NiMoB2 (space group Pnma) by r²SCAN → conventional cell volume (16 atoms) 147.5 Å³
IrFe3 (space group Immm) by MACE-MPA-0 (machine-learned potential) → unit-cell volume 102.5 Å³, number of atoms in the cell 8
W4NaSi8N16 (space group P-6m2) by r²SCAN → cell volume 329.1 Å³, number of formula units Z 1
Al3GaP2As2 (space group Amm2) by GGA-PBEsol → unit cell volume 344.8 Å³, number of formula units Z 2
YbRu2P2 (space group I4/mmm) by PET-OMat-S (machine-learned potential) → conventional cell volume 153.7 Å³, number of atoms in the cell 10
RhCoBaAs2 (space group I-4m2) by PET-OMat-S (machine-learned potential) → cell volume 210.1 Å³, number of atoms in the cell 10
cubic ZrPbO3 by LDA → unit cell volume (Z = 1) 69.35 Å³, volume per atom 13.87 Å³
MgZn3O (space group Pm-3m) by HSE06 → unit cell volume (5 atoms) 78.25 Å³
Ag2La (space group Imma) by r²SCAN → cell volume V (12 atoms) 292.1 Å³, volume per atom 24.34 Å³
Ti2CN (space group Imm2) by PET-OMat-S (machine-learned potential) → cell volume (8 atoms) 82.20 Å³
Li2LaIn (space group F-43m) by r²SCAN → unit-cell volume (16 atoms) 406.7 Å³
Cr9C7N2 (space group Immm) by r²SCAN → cell volume V 319.7 Å³, number of atoms in the cell 36
Fe5Ge (space group P-3m1) by r2SCAN+rVV10 → volume of the conventional unit cell 70.86 Å³, number of formula units Z 1, volume per atom 11.81 Å³
Al2Y2La2O9 (space group P3m1) by GGA-PBE → cell volume V 199.7 Å³, number of atoms in the cell 15, volume per atom 13.31 Å³
TlGaSSe (space group C2/m) by rVV10 → volume of the unit cell (16 atoms) 413.9 Å³
Sn3Si (space group P-4m2) by GGA-PBE → conventional cell volume (4 atoms) 128.5 Å³, volume per atom 32.13 Å³